Computed values

| Crystal | Symmetry | Case | Theory | Remark | Result |
|---|---|---|---|---|---|
| Sc3Pd4Zn2 | C2/m, #12 | - | DFT-r2SCAN | - | rigidity modulus 36.2 GPa; modulus of elasticity in tension 98.1 GPa; transverse contraction ratio 0.36; density ρ 7.58 g/cc; bulk modulus −V(∂P/∂V) 114 GPa; universal anisotropy index A^U 1.1 |
| C18H42N4O4 | P-1, #2 | - | r2SCAN+rVV10 shifted to the HSE06 gap | - | RI at 589 nm (vibration direction 52° from b) 1.57; refractive index for 589 nm light polarised at an angle of 37° to the a-axis 1.62; refractive index at 47° from [001] at a wavelength of 589 nm 1.63 |
| Y6CTe3S2 | C2/m, #12 | - | DFT-r2SCAN | - | Y 4d PDOS per atom integrated over occupied states 2.1; C 2p PDOS per atom integrated over occupied states 3.4; occupied C 2p band center relative to the Fermi level -2.55 eV; Te 5s PDOS per atom integrated over occupied states 1.6; occupied Te 5s band center relative to the Fermi level -12.28 eV; Te 5p PDOS per atom integrated over occupied states 4.6 |
| AuGaSe2 | Ibam, #72 | - | rev-vdW-DF2 | - | electron effective mass 0.09 mₑ |
| Ba3Sb | Pnma, #62 | - | r2SCAN+rVV10 | - | bulk modulus B0 16 GPa |
| ilmenite-type ZnTiO3 | - | niobium substitutional on titanium | r2SCAN with HSE06 band edges | - | zero-phonon line energy E_ZPL for capture of a hole by the defect with charge 0 3.99 eV; mean phonon energy of the q → q + 1 hole-capture transition with q = 0 73 meV; PL peak position for radiative hole capture by the 0 charge state 3.32 eV |
| Ba3As2P | P-62m | - | r2SCAN+rVV10 and r2SCAN | - | peak center of the strongest Raman line 218 cm-1; area % of the strongest Raman peak 32; differential Raman cross section per unit volume of the strongest line 2400 ×10⁻⁹ per cm per sr; combined scattering efficiency of all Raman-active modes 7400 ×10⁻⁹ per cm per sr; average electronic permittivity εel 7.31 |
| Ag7Al | C2/m, #12 | - | DFT (LDA) | - | near-Fermi-level density of states (DOS, window half-width ≈ 0.4 eV) 0.288 states/eV per atom |
| Hf2TiN3 | Immm, #71 | - | DFT-r2SCAN | - | rigidity modulus 171 GPa; modulus of elasticity in tension 422 GPa; transverse contraction ratio 0.23; density ρ 11.2 g/cc; bulk modulus −V(∂P/∂V) 260 GPa; universal anisotropy index A^U 0.27 |
| Sr2Ni3AgAs4 | P-4m2, #115 | - | DFT-r2SCAN | - | plasma energy ħω_p 3.71 eV; root mean square (RMS) electron velocity on the Fermi surface 5.12 ×10⁵ m/s; interconnect figure of merit ρλ 19.0 ×10⁻¹⁶ Ω m²; lowest free-carrier plasma energy 2.83 eV; maximum plasma frequency 4.09 eV; product of resistivity and electron mean free path along the most favourable axis 15.5 ×10⁻¹⁶ Ω m² |
| Hf3Ta3FeGa2 | P-62m | - | DFT-r2SCAN | - | ⟨q_Bader⟩(Hf) 1.23 e; ⟨q_Bader⟩(Ta) 0.26 e; ⟨q_Bader⟩(Fe) -1.65 e; ⟨q_Bader⟩(Ga) -1.41 e |
| YbOCl | R-3m, #166 | T = 600 K | r2SCAN+rVV10 | - | intragranular κ_lat along the a axis (grain size 100 nm) 6.4 W m-1 K-1; single-grain lattice thermal conductivity κl (b axis, 100 nm grain) 6.4 W m-1 K-1; c-axis lattice thermal conductivity of a single 100 nm grain 0.40 W m-1 K-1 |
| Ca4PrO(BO3)3 | Cm, #8 | - | B3LYP | 4f levels left out | theoretical bandgap 6.3 eV |
| Sm3GaC | Pm-3m | - | DFT-r2SCAN | - | Sm 5d PDOS at EF (states/eV/Sm atom) 0.21; Ga 4s PDOS at EF (states/eV/Ga atom) 0.003; Ga 4p PDOS at EF (states/eV/Ga atom) 0.25; C 2p PDOS at EF (states/eV/C atom) 0.33 |
| AgIr3O9 | P21/m | - | DFT-r2SCAN | - | NN Ir–O separation 1.87 Å; NN Ag–O separation 2.21 Å |
| WNiB2 | Pnma, #62 | - | DFT-r2SCAN | - | ρ × λ (worst axis) 22.2 ×10⁻¹⁶ Ω m² |
| monoclinic ZrO2 | - | scandium substitutional on zirconium | r2SCAN with HSE06 band edges | - | trap level Et − Ev (+2/+1) 0.71 eV; trap depth Ec − Et (+2/+1) 4.50 eV; trap level Et − Ev (+1/0) 0.73 eV; trap depth Ec − Et (+1/0) 4.47 eV; trap level Et − Ev (0/−1) 0.76 eV; trap depth Ec − Et (0/−1) 4.44 eV |
| Sc4PdNi2Ag | R-3m, #166 | neutral scandium antisite on the palladium site, pure-element reservoirs, 32-atom supercell | DFT-PBEsol | - | ΔEf 2.8 eV |
| Y2(CN2)NCl | Cmmm, #65 | - | r2SCAN + spin-orbit coupling | - | spin splitting of the valence band 0.00 meV; coefficient α of the SOC-induced valence-band spin splitting 0.00 eV Å; conduction-band spin splitting 0.00 meV; linear spin-splitting coefficient of the conduction band 0.00 eV Å |
| GdTi0.125Sc0.875O3 | Pnma, #62 | disordered solid solution | r2SCAN+U | - | mean nearest-neighbour Ti–O distance 2.06 Å; mean nearest-neighbour Sc–O distance 2.10 Å |
| amorphous Hf0.5Zr0.5O1.71N0.19 on Si | - | - | dielectric-dependent PBE0 | a learned potential made the glass; this method failed its lab check | theoretical insulator band gap 4.880 eV |
| PbAt2 | P63mc, #186 | - | r2SCAN + spin-orbit coupling | - | spin splitting of the valence band 5 meV; coefficient α of the SOC-induced valence-band spin splitting 0.33 eV Å; conduction-band spin splitting 3 meV; linear spin-splitting coefficient of the conduction band 0.34 eV Å |
| alpha-WSi2 | - | Si 2p, reference: silicon, in space group 227 | DFT-r2SCAN | - | BE relative to EF 99.84 eV; XPS chemical shift 1.05 eV; initial-state component of the XPS chemical shift 1.01 eV; final-state contribution to the CLS 0.03 eV |
| Ca2GeN2 | P42/mbc, #135 | - | DFT-r2SCAN | - | density of states at the Fermi level 0.055 per eV per atom |
| Tl3P11 | Cm | - | HSEsol | - | theoretical minimum direct energy gap 1.10 eV; density ρ 4.76 g/cc |
| Rb3Bi2PuS6 | C2/m, #12 | - | r2SCAN+rVV10 | - | volume 28 A^3/atom |
| Ag2Au2In | C2/c, #15 | - | DFT-r2SCAN | - | enthalpy of formation -0.1 eV/atom |
| Sc4Ta2Al3C3 | C2/c, #15 | - | DFT-r2SCAN | - | EFG Vzz (Ta) 8.77 ×10²¹ V/m²; EFG asymmetry parameter η at the Ta site 0.42; unsigned quadrupole coupling constant (QCC) of Ta 672 MHz; maximum tantalum nuclear quadrupole resonance (NQR) frequency 142 MHz |
| cubic pyrochlore AgSbO3 | - | - | optB88-vdW | - | enthalpy of formation -1.1 eV/atom |
| AsS2 | P21, #4 | - | r2SCAN+rVV10 | - | single-crystal elastic constant C46 -1.3 GPa |
| Cu3MgNi4O12 | Im-3, #204 | - | DFT-r2SCAN | - | Curie point 425 K; molecular-field ordering temperature 586 K; TCW 586 K; spin-wave bandwidth 850 meV |
| ordered CuAl0.5Ga1.5O4 | R-3m, #166 | - | PBEsol+DMFT | - | maximum dynamically screened moment of a d shell in the paramagnetic state 0.948 Bohr magnetons; max. instantaneous d moment 0.977 Bohr magnetons |